Computed values

tetragonal Al4 Co3 Rh1 (P4/mmm, tetragonal)
functional: r2SCAN meta-GGA
electrons per atom (filled shells, Co 3d): 8.1
band centre from the Fermi level (filled shells, Co 3d): -1.89 eV
electrons per atom (filled shells, Rh 4d): 8.5
band centre from the Fermi level (filled shells, Rh 4d): -3.38 eV
electrons per atom (filled shells, Al 3p): 2.3
band centre from the Fermi level (filled shells, Al 3p): -4.37 eV

monoclinic Au1 N1 P2 Sr6 (P21/c, monoclinic)
functional: r²SCAN+rVV10
electrons per atom (filled shells, Au 5d): 9.9
band centre from the valence band top (filled shells, Au 5d): -4.78 eV
electrons per atom (filled shells, P 3p): 4.9
band centre from the valence band top (filled shells, P 3p): -2.16 eV
electrons per atom (filled shells, N 2p): 4.8
band centre from the valence band top (filled shells, N 2p): -2.06 eV

monoclinic Pd3 Pt1 Sc1 (C2/m, monoclinic)
functional: r2SCAN meta-GGA
electrons per atom (filled shells, Sc 3d): 1.7
band centre from the Fermi level (filled shells, Sc 3d): -2.80 eV
electrons per atom (filled shells, Pd 4d): 9.3
band centre from the Fermi level (filled shells, Pd 4d): -2.72 eV
electrons per atom (filled shells, Pt 5d): 9.0
band centre from the Fermi level (filled shells, Pt 5d): -3.16 eV

orthorhombic F6 Pu1 Rb1 Zn1 (Imma, orthorhombic)
functional: r²SCAN+U
electrons per atom (filled shells, Pu 5f): 5.2
band centre from the valence band top (filled shells, Pu 5f): -0.46 eV
electrons per atom (filled shells, F 2p): 5.6
band centre from the valence band top (filled shells, F 2p): -4.96 eV

Ti5NbGa3 (P63/mcm)
functional: r2SCAN meta-GGA
electrons per atom (filled shells, Ti 3d): 2.9
band centre from the Fermi level (filled shells, Ti 3d): -1.38 eV
electrons per atom (filled shells, Nb 4d): 4.3
band centre from the Fermi level (filled shells, Nb 4d): -1.84 eV
electrons per atom (filled shells, Ga 4s): 1.2
band centre from the Fermi level (filled shells, Ga 4s): -6.85 eV

monoclinic Ga3 Ir1 La2 (Cm, monoclinic)
functional: r2SCAN meta-GGA
electrons per atom (filled shells, Ga 4s): 1.1
band centre from the Fermi level (filled shells, Ga 4s): -6.36 eV
electrons per atom (filled shells, Ga 4p): 2.0
band centre from the Fermi level (filled shells, Ga 4p): -2.63 eV

KTl2Br4 (P2/m)
functional: r²SCAN+rVV10
electrons per atom (filled shells, K 3p): 6.0
band centre from the valence band top (filled shells, K 3p): -12.85 eV
electrons per atom (filled shells, Tl 6s): 1.8
band centre from the valence band top (filled shells, Tl 6s): -4.21 eV
electrons per atom (filled shells, Tl 6p): 0.9
electrons per atom (filled shells, Br 4p): 5.4

monoclinic Ni5 Pt2 Rh2 (C2/m, monoclinic)
functional: r2SCAN meta-GGA
electrons per atom (filled shells, Ni 3d): 8.7
band centre from the Fermi level (filled shells, Ni 3d): -2.24 eV
electrons per atom (filled shells, Rh 4d): 8.3
band centre from the Fermi level (filled shells, Rh 4d): -2.89 eV
electrons per atom (filled shells, Pt 5d): 9.0
band centre from the Fermi level (filled shells, Pt 5d): -3.77 eV

monoclinic Na2 Pb3 S4 (C2/m, monoclinic)
functional: r²SCAN+rVV10
electrons per atom (filled shells, Pb 6s): 1.9
band centre from the valence band top (filled shells, Pb 6s): -6.83 eV
electrons per atom (filled shells, Pb 6p): 1.6
electrons per atom (filled shells, S 3p): 4.9
band centre from the valence band top (filled shells, S 3p): -1.90 eV

monoclinic Cl4 Na1 Rb1 Sr1 (P21/m, monoclinic)
functional: r²SCAN+rVV10
electrons per atom (filled shells, Rb 4p): 6.0
band centre from the valence band top (filled shells, Rb 4p): -8.62 eV
electrons per atom (filled shells, Cl 3p): 5.8
band centre from the valence band top (filled shells, Cl 3p): -0.96 eV

cubic In1 Ni6 Sc12 (Im-3, cubic)
functional: r2SCAN meta-GGA
electrons per atom (filled shells, Sc 3d): 1.8
band centre from the Fermi level (filled shells, Sc 3d): -1.48 eV
electrons per atom (filled shells, Ni 3d): 8.9
band centre from the Fermi level (filled shells, Ni 3d): -2.25 eV
electrons per atom (filled shells, In 5s): 1.3
band centre from the Fermi level (filled shells, In 5s): -5.81 eV

tetragonal La2 Ni3 Ru1 Sn4 (P-4m2, tetragonal)
functional: r2SCAN meta-GGA
electrons per atom (filled shells, Ru 4d): 7.5
band centre from the Fermi level (filled shells, Ru 4d): -2.01 eV
electrons per atom (filled shells, Sn 5s): 1.4
band centre from the Fermi level (filled shells, Sn 5s): -7.78 eV
electrons per atom (filled shells, Sn 5p): 2.8
band centre from the Fermi level (filled shells, Sn 5p): -2.97 eV

K5NaO2Br2 (Amm2)
functional: r²SCAN+rVV10
electrons per atom (filled shells, K 3p): 6.0
band centre from the valence band top (filled shells, K 3p): -13.81 eV
electrons per atom (filled shells, O 2p): 5.4
band centre from the valence band top (filled shells, O 2p): -0.50 eV
electrons per atom (filled shells, Br 4p): 5.7
band centre from the valence band top (filled shells, Br 4p): -3.91 eV

orthorhombic B2 O12 Pb6 W1 (Cmcm, orthorhombic)
functional: r²SCAN+rVV10
electrons per atom (filled shells, Pb 6s): 1.8
band centre from the valence band top (filled shells, Pb 6s): -5.90 eV
electrons per atom (filled shells, Pb 6p): 1.0
band centre from the valence band top (filled shells, Pb 6p): -3.39 eV
electrons per atom (filled shells, W 5d): 3.2
band centre from the valence band top (filled shells, W 5d): -4.90 eV

PdPt5Te12 (C2/m)
functional: r²SCAN+rVV10
electrons per atom (filled shells, Te 5p): 4.1
band centre from the Fermi level (filled shells, Te 5p): -3.67 eV

monoclinic Co5 Pd1 (C2/m, monoclinic)
functional: r2SCAN meta-GGA
electrons per atom (filled shells, Co 3d): 7.7
band centre from the Fermi level (filled shells, Co 3d): -2.84 eV
electrons per atom (filled shells, Pd 4d): 9.3
band centre from the Fermi level (filled shells, Pd 4d): -3.80 eV